Computed values

r2SCAN gives Fe₄CoB₂P (I4/mcm) a field gradient Vzz (B) of 0.20 ×10²¹ V/m², a field gradient's asymmetry (B) of 0.41, a quadrupole coupling size (B) of 0.193 MHz, a highest NQR line (B) of 0.099 MHz, a field gradient Vzz (P) of 2.91 ×10²¹ V/m² and a field gradient's asymmetry (P) of 0.00.